Computed values

Compound, Symmetry, Case, Method, Result
Cs3Sc2Cl9, R-3c, -, r2SCAN with spin–orbit coupling, valence-band spin splitting 0.00 meV; valence-band spin-splitting strength αv 0.00 eV Å; conduction-band spin splitting 0.00 meV; linear spin-splitting coefficient of the conduction band 0.00 eV Å
Co5GaAl4, P4/mmm, -, r2SCAN, Vzz at the Ga nucleus 0.94 ×10²¹ V/m²; asymmetry parameter η of the Ga EFG tensor 0.71; magnitude of CQ(Ga) 3.88 MHz; maximum gallium nuclear quadrupole resonance (NQR) frequency 2.10 MHz
Na2BaCuV2O8, C2/c, -, r2SCAN, energy separation to the next valence band of the same spin 0.00 eV
HfPd3, Pm-3m, (221) surface, r2SCAN, work function 4.3 eV